{"formula": "FePd₃Zn₂", "sg": "P4/mmm, tetragonal", "xc": "r2SCAN", "energy above hull [meV/atom]": 22, "cohesive energy [eV/atom]": 3.74, "states at Fermi level [per eV per atom]": 0.45, "unenhanced Sommerfeld coefficient [mJ/(mol K²)]": 6.36, "density [g/cm³]": 10.09}
{"formula": "Sr₂Au₃In₆", "sg": "P6̄2m, hexagonal", "xc": "r2SCAN", "energy above hull [meV/atom]": 15, "cohesive energy [eV/atom]": 3.12, "states at Fermi level [per eV per atom]": 0.33, "unenhanced Sommerfeld coefficient [mJ/(mol K²)]": 8.6, "density [g/cm³]": 8.46, "formation energy with spin-orbit coupling [eV/atom]": -0.563}
{"formula": "rock-salt YBi", "sg": "Fm3̄m, cubic", "xc": "r²SCAN+rVV10", "energy above hull [meV/atom]": 0.0, "cohesive energy [eV/atom]": 4.59, "states at Fermi level [per eV per atom]": 0.11, "unenhanced Sommerfeld coefficient [mJ/(mol K²)]": 0.54, "density [g/cm³]": 7.94, "formation energy with spin-orbit coupling [eV/atom]": -1.123, "experiment": "formation enthalpy = -44 kcal/mol (NaCl type)"}
{"formula": "AgAuTa2S4", "sg": "P-3m1", "xc": "r2SCAN", "energy above hull [meV/atom]": 27, "cohesive energy [eV/atom]": 5.15, "states at Fermi level [per eV per atom]": 0.12, "unenhanced Sommerfeld coefficient [mJ/(mol K²)]": 2.16, "density [g/cm³]": 8.81, "formation energy with spin-orbit coupling [eV/atom]": -0.889}
{"formula": "MgIr₂In₄", "sg": "R3̄m, rhombohedral", "xc": "r2SCAN", "energy above hull [meV/atom]": 77, "cohesive energy [eV/atom]": 3.90, "states at Fermi level [per eV per atom]": 0.42, "unenhanced Sommerfeld coefficient [mJ/(mol K²)]": 7.00, "density [g/cm³]": 9.11, "formation energy with spin-orbit coupling [eV/atom]": -0.246}
{"formula": "Pb2BiAuTe2S3", "sg": "Pmmn", "xc": "r²SCAN+rVV10", "energy above hull [meV/atom]": 0.0, "cohesive energy [eV/atom]": 3.41, "states at Fermi level [per eV per atom]": 0.07, "unenhanced Sommerfeld coefficient [mJ/(mol K²)]": 1.53, "density [g/cm³]": 8.16, "formation energy with spin-orbit coupling [eV/atom]": -0.349, "experiment": "density = 8.25 g/cm³ (buckhornite, orthorhombic, calculated from X-ray cell)"}
{"formula": "La₂ZrIr₄Ge₃", "sg": "P4̄m2, tetragonal", "xc": "r2SCAN", "energy above hull [meV/atom]": 6, "cohesive energy [eV/atom]": 6.29, "states at Fermi level [per eV per atom]": 0.40, "unenhanced Sommerfeld coefficient [mJ/(mol K²)]": 9.5, "density [g/cm³]": 11.59, "formation energy with spin-orbit coupling [eV/atom]": -0.907}
{"formula": "Fe₄Rh₂Ir₃", "sg": "C2/m, monoclinic", "xc": "r2SCAN", "energy above hull [meV/atom]": 76, "cohesive energy [eV/atom]": 5.78, "states at Fermi level [per eV per atom]": 0.61, "unenhanced Sommerfeld coefficient [mJ/(mol K²)]": 12.96, "density [g/cm³]": 13.95, "formation energy with spin-orbit coupling [eV/atom]": -0.122}